Simulation summary

At the CHGNet 0.3.0 (machine-learned potential) level, dolomite-type CaB2SnO6 shows a cell volume (hexagonal axes) of 342.1 Å³ and a number of atoms in the cell of 30.
At the PET-OMAD-S (machine-learned potential) level, ScNi2Si2 in Fmmm shows a cell volume of 271.1 Å³, a number of formula units Z of 4 and a volume per atom of 13.55 Å³.
At the DFT-r2SCAN level, W2CuPt in Pmm2 shows a cell volume (4 atoms) of 58.62 Å³.
At the DFT-HSE06 level, epsilon1-tricopper germanide in Pmmn shows a cell volume of 102.0 Å³ and a number of atoms in the cell of 8.
At the SevenNet-l3i5+D3(BJ) (machine-learned potential) level, Al2O3 in Pbcn shows a cell volume of 168.0 Å³ and a number of atoms in the cell of 20.
According to DFT-PBEsol, RbAuI3 in C2/m has a cell volume of 781.4 Å³ and a number of formula units Z of 4.
At the MACE-MPA-0 (machine-learned potential) level, Sr2CrWO6 double perovskite in I4/m shows a cell volume of 254.9 Å³ and a number of formula units Z of 2.
At the PET-OMat-S (machine-learned potential) level, Cd2SeTe in P-4m2 shows a cell volume of 132.2 Å³ and a number of atoms in the cell of 4.
According to DFT-r2SCAN, TaNi3Pt4 in I4/mmm has a cell volume of 221.4 Å³ and a number of formula units Z of 2.
At the DFT-PBEsol level, CdAl11 in Amm2 shows a cell volume of 402.7 Å³ and a number of atoms in the cell of 24.
At the DFT-r2SCAN level, U2BN in P-3m1 shows a cell volume of 115.5 Å³, a number of atoms in the cell of 8 and a volume per atom of 14.44 Å³.
At the r²SCAN+rVV10 level, CoIr3Sb4S4 in R3 shows a cell volume (hexagonal axes, Z = 3) of 647.6 Å³.
At the DFT-r2SCAN level, AgZnInS3 in Cm shows a cell volume of 273.7 Å³ and a number of atoms in the cell of 12.
At the DFT-r2SCAN level, SrZn2Al in Cmcm shows a cell volume (Z = 4) of 356.8 Å³.
At the DFT-r2SCAN level, Mn4FeGa in C2/m shows a cell volume (Z = 2) of 159.8 Å³.
According to r²SCAN+rVV10, Sb2Ga2S3Te3 in R3m has a cell volume (hexagonal axes) of 764.2 Å³ and a number of atoms in the cell of 30.
At the PBE+U level, MnNi3Cr8O16 in Pmm2 shows a cell volume of 306.0 Å³ and a number of atoms in the cell of 28.
At the r²SCAN+rVV10 level, C6H14N2O10 in P-1 shows a cell volume of 257.6 Å³ and a number of formula units Z of 1.
At the DFT-r2SCAN level, ErNi2As2 in I4/mmm shows a cell volume (Z = 2) of 156.0 Å³.
According to r²SCAN+SOC, CaIr2B2 in Fddd has a cell volume of 584.7 Å³ and a number of atoms in the cell of 40.
According to r²SCAN+U, CaMn16O32 in Pm has a cell volume (49 atoms) of 542.4 Å³ and a volume per atom of 11.07 Å³.
At the LAK level, Fe2Co3Pd3 in P4mm shows a cell volume of 109.8 Å³ and a number of formula units Z of 1.
At the PET-OMat-S (machine-learned potential) level, CsMnFeO6 in P312 shows a cell volume (9 atoms) of 146.7 Å³.
At the DFT-r2SCAN level, MgAg12Al6 in R-3 shows a cell volume (hexagonal axes) of 944.5 Å³ and a number of atoms in the cell of 57.
At the DFT-r2SCAN level, LiTaTe2 in P63/mmc shows a cell volume of 182.4 Å³ and a number of formula units Z of 2.
According to DFT-PBEsol, Zn6HgSe3Te4 in R3m has a cell volume (hexagonal axes, Z = 3) of 1108 Å³.
According to DFT-PBEsol, Al5NAs4 in Imm2 has a cell volume (20 atoms) of 393.4 Å³.
According to DFT-r2SCAN, Cs2Fe3As4 in Ibam has a cell volume (Z = 4) of 963.0 Å³ and a volume per atom of 26.75 Å³.
At the DFT-PBEsol level, dolomite-type CdMgC2O6 in R-3 shows a cell volume (hexagonal axes, 30 atoms) of 309.0 Å³.
According to DFT-PBEsol, In3AlO6 in R3 has a cell volume (hexagonal axes, 30 atoms) of 346.3 Å³ and a volume per atom of 11.54 Å³.
According to DFT-r2SCAN, RbPaF6 in Cmme has a cell volume of 575.7 Å³ and a number of formula units Z of 4.
At the r²SCAN+U level, LiHgVO4 in Imma shows a cell volume (Z = 4) of 343.3 Å³.